DFT results

| formula | symmetry | system | theory | remark | result |
|---|---|---|---|---|---|
| C19H18O | C2, no. 5 | - | r2SCAN + SOC | - | SOC-induced valence-band spin splitting 0.00 meV; conduction band spin-splitting energy 0.00 meV |
| low quartz (silica) | - | C(O)–Ga(Si) pair | r²SCAN | C_O–Ga_Si(+1) has rearranged away from the named sites; C_O–Ga_Si can rearrange into a lower defect | (1+/0) thermodynamic transition level above the valence band edge 2.96 eV |
| CaGaB3O7 | Cmme | - | r²SCAN | - | Ca a-axis RMS displacement at 298 K 0.093 Å; root-mean-square displacement of calcium atoms along b at 298 K 0.091 Å; r.m.s. amplitude of thermal vibration of Ca along the c-axis at T = 298 K 0.090 Å; Ga a-axis RMS displacement at 298 K 0.069 Å; root-mean-square displacement of gallium atoms along b at 298 K 0.053 Å; r.m.s. amplitude of thermal vibration of Ga along the c-axis at T = 298 K 0.050 Å |
| RhPdInSn | F-43m, no. 216 | - | HSE06 | - | calculated band gap 0.00 eV |
| Nb5AlSn2 | I4/mcm, no. 140 | - | r²SCAN | - | ε′(633 nm) 2.2; ε2 at 633 nm 23 |
| TlCu4F7 | Immm, no. 71 | - | r2SCAN+U | - | electronic density of states at the Fermi level N(EF) 0.38 per eV per atom |
| YWB4 | Pbam, no. 55 | - | HSEsol | - | E_f -0.67 eV/atom |
| SrTiO3(100) on a PbF4(001) substrate | - | - | r2SCAN+rVV10 | - | shortest film–substrate distance 2.39 Å |
| NiSc2HfO6 | R3, no. 146 | - | r2SCAN+U | - | average volume per atom 11.5 A^3/atom |
| Zn2CuAg12 | Immm | - | PBEsol | - | average DOS within approximately ±0.4 eV of the Fermi level 0.277 states/eV per atom; highest Gamma-point phonon wavenumber of the calculated cell 178.1 cm^-1; mixing enthalpy with respect to Immm CuAg4 and Immm ZnAg4 -3.149 meV per atom |
| MgTi4Ag2Zn | R-3m | - | vdW-DF2 | - | net magnetization 0.26 μB/atom |
| MoPt9Al2 | P4/mmm | - | r²SCAN | - | G 97.4 GPa; elastic modulus 259 GPa; Poisson's coefficient ν 0.33; D_calc 17.7 g cm⁻³; bulk modulus of elasticity 254 GPa; A^U 0.24 |
| NiIrCl6 | P-31c, no. 163 | - | r2SCAN+rVV10 | - | barrier height for layer gliding 1.67 meV/Å^2 |
| TiTcO4 | I41md | start: r²SCAN | G0W0@r2SCAN | - | CBM spin splitting (G0W0, r²SCAN starting point) 0.00 eV; VBM spin splitting from G0W0 with an r2SCAN starting point 0.00 eV |
| Rb2CdSnTe4 | I-42m | - | r2SCAN+rVV10 | - | E_hull 0.0 meV per atom; cohesive energy 2.86 eV/atom; D_calc 5.28 g cm⁻³; E_form (SOC) -0.795 eV/atom |
| AlTi3O8 | P-4m2, no. 115 | - | r2SCAN+U | - | E_f -3.07 eV/atom |